Calculated properties

[LDA] P₂Se₃ (space group P2₁/c, monoclinic), isolated sheet, thickness of 3 layers: calculated bandgap = 1.50 eV